First-principles data

Fe2In2O7 (Fd-3m, no. 227); r²SCAN+U (remark: without LO-TO splitting); ω_max(Γ): 657 cm-1
Mn2CoGe (F-43m, no. 216); hybrid DFT (HSE06) (remark: doubtful: the run may have ended in a false, metastable or unconverged electronic or spin state; without LO-TO splitting); ω_max(Γ): 268 cm-1
Ba4Au3Si20 (Pm-3n); DFT (r2SCAN) (remark: without LO-TO splitting); ω_max(Γ): 428 cm-1
PbSb2O6-type CaSb2O6 (P-31m); DFT (r2SCAN) (remark: without LO-TO splitting); ω_max(Γ): 665 cm-1